r2SCAN gives Na2Ta3W6H11 in Imm2 a cohesive energy of 4.61 eV/atom. r2SCAN+U predicts that MnTi4(PO4)6 in R-3 has a formation energy of -2.80 eV/atom.